{"formula": "Ba₂Zn₄Ge₃Si", "sg": "P4̄m2, tetragonal", "xc": "r²SCAN", "nearest neighbours (Zn–Ge) [Å]": 2.59, "nearest neighbours (Zn–Si) [Å]": 2.61, "nearest neighbours (Ba–Ge) [Å]": 3.40}
{"formula": "AgCd2InS4", "sg": "I-42m", "xc": "r²SCAN+rVV10", "compliances at 0 K (S11 + S12) [1/TPa]": 24.5, "compliances at 0 K (S13) [1/TPa]": -19.4, "compliances at 0 K (S33) [1/TPa]": 44.7}
{"formula": "MgZn₂Te₃", "sg": "Cc, monoclinic", "case": "electron transport", "xc": "r²SCAN with spin–orbit coupling", "Seebeck coefficient at 900 K (doping 1e+18 per cm³) [μV/K]": -446, "Seebeck coefficient at 900 K (doping 1e+19 per cm³) [μV/K]": -265, "Seebeck coefficient at 900 K (doping 1e+20 per cm³) [μV/K]": -170}
{"formula": "CsTlZrF₆", "sg": "P312, trigonal", "xc": "r²SCAN", "electron mass (in the ab plane) [m_e]": 3.7, "electron mass (along c) [m_e]": 0.62}
{"formula": "YCuP₂", "sg": "I4̄m2, tetragonal", "xc": "LDA", "remark": "doubtful", "mean Fermi velocity [10⁵ m/s]": 4.659}
{"formula": "SrGaTaO₅", "sg": "C2/c, monoclinic", "case": "substitutional iron impurity at the tantalum site, in the growth environment that most promotes this defect", "xc": "r²SCAN with HSE06 band edges", "formation energy with Fermi level at valence band top (charge 0) [eV]": 1.96, "formation energy with Fermi level at valence band top (charge -1) [eV]": 4.12, "formation energy with Fermi level at valence band top (charge -2) [eV]": 6.55, "formation energy with Fermi level at valence band top (charge -3) [eV]": 11.42}
{"formula": "SrScPt2Ga4", "sg": "Amm2", "xc": "PET-OMat-S (machine-learned potential)", "shear modulus (Hill average) [GPa]": 32.01, "Young's modulus (Hill average) [GPa]": 84.51, "Poisson's ratio (Hill average)": 0.320, "longitudinal speed of sound in a polycrystal [km/s]": 3.730, "transverse speed of sound in a polycrystal [km/s]": 1.918, "elastic Debye temperature [K]": 239.1}
{"formula": "RbLiSnAs2", "sg": "C2/m", "xc": "r²SCAN+rVV10 shifted to the HSE06 gap", "calculated onset above band gap [eV]": 0.08, "onset of direct absorption at 10 per μm [eV]": 2.43, "direct absorption at 589 nm [per μm]": 6.2, "efficiency of an ideal solar cell 0.5 μm thick by direct absorption [%]": 18.1}
{"formula": "Rb₂MnBr₃Cl", "sg": "Ama2, orthorhombic", "xc": "r²SCAN+U+rVV10", "hole mass (along c) [m_e]": 6.2, "hole mass (along a) [m_e]": 8.0, "hole mass (along b) [m_e]": 8.1}
{"formula": "Pb₅S₂Br₆", "sg": "C2/m, monoclinic", "xc": "r²SCAN+rVV10", "field gradient Vzz (S) [×10²¹ V/m²]": -2.51, "field gradient's asymmetry (S)": 0.71, "quadrupole coupling size (S) [MHz]": 4.21, "highest NQR line (S) [MHz]": 2.28}
{"formula": "trigonal Sb₂Te(0001)/orthorhombic RuP₂(010)", "xc": "r²SCAN+rVV10 with HSE06 band edges", "remark": "this method failed a lab check: a barrier's change between two metals on one substrate", "electron barrier [eV]": -0.03, "hole barrier [eV]": 1.08}
{"formula": "RbOsBr₆", "sg": "R3̄m, rhombohedral", "xc": "HSE", "calculated least direct gap [eV]": 1.42}